First-principles data

KNbSi2O7 (space group P4bm) by r2SCAN -> formation enthalpy -2.9 eV per atom
MgZn3S4 (space group P-43m, no. 215), vacancy on the Zn sublattice (V_Zn) by r2SCAN with HSE06 band edges (remark: further charges may be stable) -> PL band width W(300 K) for electron capture by the -1 state 0.39 eV
Mg3Se2S (space group Immm, no. 71), electron transport by HSE06 with spin–orbit coupling -> maximum PF/τ at 300 K 7.2 ×10¹⁰ W/(m K² s), maximum PF/τ at 600 K 20 ×10¹⁰ W/(m K² s), maximum PF/τ at 900 K 36 ×10¹⁰ W/(m K² s)
Cs2Zn3GeAs4 (space group C222, no. 21) by r2SCAN+rVV10 -> Ge quadrupolar coupling constant C_Q (absolute value) 11.9 MHz, maximum germanium nuclear quadrupole resonance (NQR) frequency 1.98 MHz, principal component of the electric field gradient at the arsenic site 15.0 ×10²¹ V/m², EFG asymmetry parameter η at the As site 0.06, As quadrupolar coupling constant C_Q (absolute value) 113 MHz, maximum arsenic nuclear quadrupole resonance (NQR) frequency 56.4 MHz
Cs2Mn3Te4 (space group Ibam, no. 72), (010) face, top layer Mn, then CsTe2 by r2SCAN+rVV10 -> surface energy γ 0.4 J/m^2
SrSiP2 (space group I-42d, no. 122), electron transport by r2SCAN with spin–orbit coupling -> 300 K Seebeck coefficient when doped to 1e+18 carriers per cubic centimeter -451 μV K⁻¹, 300 K Seebeck coefficient when doped to 1e+19 carriers per cubic centimeter -267 μV K⁻¹, 300 K Seebeck coefficient when doped to 1e+20 carriers per cubic centimeter -170 μV K⁻¹, 300 K Seebeck coefficient when doped to 1e+21 carriers per cubic centimeter -84 μV K⁻¹
La3Rh2IrSn3 (space group P-62m) by r2SCAN -> principal component of the electric field gradient at the tin site -8.24 ×10²¹ V/m², EFG asymmetry parameter η at the Sn site 0.55
Ag2NiSnF8 (space group P2/m, no. 10) by r2SCAN+U -> E_hull 80 meV per atom, D_calc 5.05 g/cc, ΔE_f with SOC -2.054 eV per atom
BaRuP (space group P4/nmm, no. 129) by r2SCAN+rVV10 (remark: metallic, and in good metals electrons carry most of the heat) -> κ_e at 300 K (Wiedemann–Franz, r2SCAN) 16 W/(m K), ratio of bulk modulus to shear modulus 2.01, longitudinal speed of sound 3.52 km/s, S-wave velocity V_S 1.93 km/s, Debye-averaged speed of sound 2.15 km/s, T_Debye 213 K, minimum lattice thermal conductivity κ_min 0.46 W/(m K)
Ca2ScNi9 (space group R-3m) by r2SCAN -> orbital-resolved DOS at E_F for Ca 3d (eV⁻¹ per Ca atom) 0.18, orbital-resolved DOS at E_F for Sc 3d (eV⁻¹ per Sc atom) 0.33, orbital-resolved DOS at E_F for Ni 3d (eV⁻¹ per Ni atom) 0.65
Nb4AuC2S (space group P-6m2) by r2SCAN -> absorptive part of the interband relative permittivity at 3 eV 16, absorptive part of the interband relative permittivity at 5 eV 9.7
MoNiP (space group Pnma, no. 62) by r2SCAN -> principal component of the electric field gradient at the molybdenum site -8.13 ×10²¹ V/m², EFG asymmetry parameter η at the Mo site 0.00, Mo quadrupolar coupling constant C_Q (absolute value) 4.32 MHz, maximum molybdenum nuclear quadrupole resonance (NQR) frequency 1.30 MHz, principal component of the electric field gradient at the nickel site 2.05 ×10²¹ V/m², EFG asymmetry parameter η at the Ni site 0.57
InTe (space group Pm-3m) by HSE06 -> average v_F 8.263 10⁵ m/s
ScRuRhIn (space group Pmmm, no. 47) by r2SCAN -> ρ_a(300 K) 9.2 uOhm cm, b-axis resistivity at 300 K 8.5 uOhm cm, ρ_c(300 K) 8.0 uOhm cm
La8Rh5Ag (space group I-4, no. 82) by r2SCAN -> ħω_p 1.48 eV, Fermi-surface rms average of v_F 3.15 ×10⁵ m/s, product of resistivity and mean free path 78.7 ×10⁻¹⁶ Ω m², ħω_p,min 1.36 eV, ħω_p (max) 1.54 eV, ρλ product along the best axis 76.5 ×10⁻¹⁶ Ω m²
V2RhPd (space group P4/mmm, no. 123) by r2SCAN (remark: The state that began with all its spins parallel has lost its moments, and lies 33 meV per spin above this order in r2SCAN, which is far less than parallel spins do in the model. So its spins don't follow the model, and none of these values can be relied on) -> Néel point 141 K, T_ord (mean field) 242 K, Weiss temperature -288 K, magnon bandwidth W 182 meV
Cu2CoGeSe4 (space group I-4, no. 82) by r2SCAN -> E_hull 2 meV per atom, atomisation energy per atom 3.64 eV per atom, D_calc 5.60 g/cc; vs expt.: Cu2CoGeSe4 (orthorhombic): density = 5.58 g/cm³ (X-ray density)
ScMn3C2 (space group Amm2, no. 38) by r2SCAN with spin–orbit coupling -> orbital moment of Sc for c-axis magnetisation -0.001 Bohr magnetons, m_L(Sc) with spins along the a direction -0.002 Bohr magnetons
La3ZnO (space group Imma, no. 74) by r2SCAN -> bulk modulus K 66 GPa
Hf4ZrTiN2 (space group Cmmm, no. 65), 1/1 SL by PET-OMAD-S (machine-learned potential) -> formation enthalpy -0.9 eV per atom
BaAu2SnSi (space group P4/nmm) by r2SCAN -> elastic modulus c11 110 GPa, elastic modulus c12 49.7 GPa, elastic modulus c13 63.4 GPa, elastic modulus c33 110 GPa, elastic modulus c44 37.6 GPa, elastic modulus c66 32.7 GPa
a-In$_{0.1429}$Ga$_{0.1429}$Zn$_{0.1429}$O$_{0.5714}$, Tl substituting for In, mean over sites by HSE06 (remark: this method failed its lab check; a learned potential made the glass; often metastable) -> (0/1-) defect level above the top of the valence band 3.07 eV, (0/1-) defect level below the bottom of the conduction band -0.37 eV, (1-/2-) defect level above the top of the valence band 2.55 eV, (1-/2-) defect level below the bottom of the conduction band 0.14 eV, (0/2-) defect level above the top of the valence band 2.81 eV, (0/2-) defect level below the bottom of the conduction band -0.12 eV
RbBiCo2Cl8 (space group R-3, no. 148) by r2SCAN+U+rVV10 -> modulus of the Co atomic spin moment with SO coupling 2.55 Bohr magnetons
Co5ZnAl4 (space group P4/mmm, no. 123) by r2SCAN -> net spin moment 0.0 μ_B/atom
interface between Ni(111) and ZrO2-terminated cubic perovskite-structured BaZrO3(001) by r2SCAN+rVV10 with HSE06 band edges -> Schottky barrier to the conduction band 1.75 eV
Cd2SnPbP3As (space group P1, no. 1), fixed Cd2SnPbP3Sb cell by HSE06 -> theoretical direct band gap 0.151 eV
Ge-III by N12-SX -> theoretical E_g 1.0 eV
HfSi2–β-Ga2O3(001) interface by r2SCAN with HSE06 band edges (remark: this method failed its lab check) -> Schottky barrier to the conduction band -0.02 eV, Schottky barrier to the valence band 4.20 eV
LiGaS2 (space group Pna21, no. 33) by phonons at Γ and the response to a field (r2SCAN) -> AMSET input static dielectric constant ε_0 7.3, effective polar optical phonon energy 48 meV
Mn2AgSnTe4 (space group I-42m, no. 121) by revTPSS -> electronic DOS in a window of about ±0.2 eV centered on the Fermi energy 0.496 states/eV per atom, largest single-site spin moment (m_max) 4.115 Bohr magnetons
NaLi4NBr2 (space group R-3m, no. 166) by LDA (remark: doubtful: it includes the strain energy of another functional's geometry) -> formation enthalpy -1.2 eV per atom
Hf4N5 (space group C2/m, no. 12) by r2SCAN (remark: doubtful) -> formation enthalpy -1.9 eV per atom